Compound; Symmetry; Case; Method; Remark; Result
AgCu₂NbSe₄; P-42m, No. 111; -; HSE06 + SOC; -; 900 K conductivity-to-relaxation-time ratio (undoped) 2.8e-05 ×10¹⁸ per Ω m s
SrNi4Sb12; Im-3; -; r²SCAN; -; "Sr 4d partial density of states at the Fermi level per eV per Sr atom 0.30; Ni 3d partial density of states at the Fermi level per eV per Ni atom 0.84; Sb 5s partial density of states at the Fermi level per eV per Sb atom 0.12; Sb 5p partial density of states at the Fermi level per eV per Sb atom 0.46"
ordered W₀.₂₅Mo₀.₇₅; C2/m, No. 12; -; r²SCAN; -; incompressibility 285 GPa
HfZrPt; Fmmm, No. 69; -; r²SCAN; -; "real part ε_1 of the complex permittivity for 633 nm light -3.7; imaginary part of the dielectric function at 633 nm 22"
Ag3Co; I4/mmm; -; LDA (VWN); not the ground state; "mean density of states in a window of roughly ±0.2 eV centred on E_F 1.580 states/eV per atom; Fermi-surface average of v_F 1.734 10⁵ m/s; spin polarization around the Fermi energy -82.03 %; maximum local spin moment 1.694 μB"
La₇Mo₇O₃₀(11-20); R-3, No. 148; terminated by O over O and La; r2SCAN+U; -; mean in-plane tensile surface stress 1.0 N/m
Te(10-10) (P3₁21)/ZnS(110) (F-43m) interface; -; -; r2SCAN+rVV10; -; "separation work 0.22 J m⁻²; minimum atom–atom distance between film and substrate 2.99 Å; interface dipole potential step ΔV -0.30 eV"
Co₂Sb₃Te; Pm, No. 6; -; r²SCAN; -; "unscreened Drude plasma energy 2.90 eV; lowest bare plasma energy over all polarisations 2.04 eV; lowest plasmon excitation energy 18.15 eV; opaque-surface solar absorptance α_sol 49 %; visible light transmittance of a 10 nm film 17 %; width of the energy range where the principal components of Re ε differ in sign 0.00 eV"
ordered Ga₀.₅Al₀.₅O(10-11); R-3m, No. 166; terminated by a half-occupied layer of Ga over O; r²SCAN; -; electron work function 4.74 eV
FeRh₁₅O₂₄; P1, No. 1; gap: HSE06, wavelength: 365, period: 100, width: 30, height: 150; r2SCAN+U with the gap of HSE06, with independent particles; -; "film refractive index at 365 nm 4.03; imaginary part of the film's refractive index at 365 nm 1.94"
RbScSbH; P3m1; -; GGA-PBEsol; doubtful; electron effective mass 2.40 m_0
TiRh5; Cmmm; -; MACE-MPA-0 (machine-learned potential); without LO-TO splitting; highest Γ-point phonon frequency 210 1/cm